DFT results

Compound & Symmetry & Functional & Remark & Result \\
\hline
In$_3$Ga$_5$Te$_3$Se$_5$ & #156 & PBE+D3(BJ) & - & unit cell volume 451.4 Å³; number of atoms in the cell 16 \\
NiCuIn$_4$ & #123 & HSE06 hybrid DFT & - & unit cell volume 121.8 Å³; number of atoms in the cell 6 \\
Sn$_2$GeSi$_5$ & #38 & DFT-LDA & - & unit cell volume 364.7 Å³; number of atoms in the cell 16 \\
FeO & #139 & r2SCAN+U+rVV10 & - & unit cell volume (Z = 2) 41.00 Å³ \\
Pb$_2$Ti$_2$P$_3$Cl$_3$ & #187 & r2SCAN meta-GGA & - & unit cell volume 211.0 Å³; number of atoms in the cell 10 \\
RbNaTaBr$_6$ & #163 & r2SCAN+rVV10 & - & unit cell volume (Z = 2) 636.8 Å³; volume per atom 35.38 Å³ \\
Mn$_3$Pt$_2$ & #123 & DFT (PBEsol) & not the ground state; doubtful & unit cell volume (10 atoms) 136.1 Å³ \\
β-SnSe & - & DFT-LDA & - & unit cell volume (Z = 4) 201.0 Å³ \\
elpasolite Cs$_2$NaInBr$_6$ & - & HSEsol & - & unit cell volume 1351 Å³; number of formula units Z 4 \\
wurtzite GaAs & P63mc & r2SCAN meta-GGA & - & unit cell volume 91.00 Å³; number of atoms in the cell 4 \\
Zr4Au3In & P4/mmm & SevenNet-0 (machine-learned potential) & - & unit cell volume (Z = 1) 165.8 Å³; volume per atom 20.72 Å³ \\
CoCrO$_4$ & #63 & HSE06 hybrid DFT & - & unit cell volume (24 atoms) 289.4 Å³ \\